Simulation summary

formula  space group  theory  magnetic moment per formula unit [μB]
WReS3Te  P3m1  DFT-PBE  0.33
LaBiO3  P-43m  r2SCAN+U  0.00
WSeCl3  C2/m  r2SCAN+rVV10  0.00
Fe5TiO8  R-3m  DFT-r2SCAN  2.41